Simulation summary

* RbScO2 [R-3m]: DFT-r2SCAN calculated Eg 3.84 eV
* Cr3AlC2 [P6_3/mmc]: DFT-r2SCAN absorption cross section per unit volume of a small sphere in water from 400 to 700 nm 14 μm²/μm³, absorption cross section per unit volume of a small sphere in water from 700 to 1350 nm 5.8 μm²/μm³